orthorhombic Ni₂Rh in Immm by phonons alone in PBEsol, with the spins held in order, at 300 K => phonon-limited electron MFP at 300 K 20.8 nm, phonon contribution to the electrical resistivity at 300 K 6.10 μΩ·cm